DFT results

Calculations on luzonite-type Ga₃InP₄ [P4̄3m, No. 215] with r2SCAN yield an electronic dielectric constant of 9.54, a lattice contribution to the static dielectric constant of 2.35, an index of refraction of 3.09, a birefringence δ of 0.000, a sub-gap reflectivity R of 0.261 and an electronic polarizability volume of 30.5 Å³ per formula unit.
Calculations on Dy₃FeGaS₇ [P6₃, No. 173] with r2SCAN and HSE06 yield an electronic dielectric constant of 6.53, a lattice contribution to the static dielectric constant of 9.35, an index of refraction of 2.56, a birefringence δ of 0.046, a sub-gap reflectivity R of 0.191 and an electronic polarizability volume of 37.9 Å³ per formula unit.